r²SCAN with spin–orbit coupling predicts that holes in Al2 Ca3 P4 [C2/c] has a maximum S²σ/τ at 300 K of 3.4 ×10¹⁰ W/(m K² s), a maximum S²σ/τ at 600 K of 8.8 ×10¹⁰ W/(m K² s) and a maximum S²σ/τ at 900 K of 15 ×10¹⁰ W/(m K² s). HSE06 with spin–orbit coupling gives electrons in F2 O4 Se1 Sr2 [C2/c] a maximum S²σ/τ at 300 K of 3.1 ×10¹⁰ W/(m K² s), a maximum S²σ/τ at 600 K of 8.4 ×10¹⁰ W/(m K² s) and a maximum S²σ/τ at 900 K of 15 ×10¹⁰ W/(m K² s).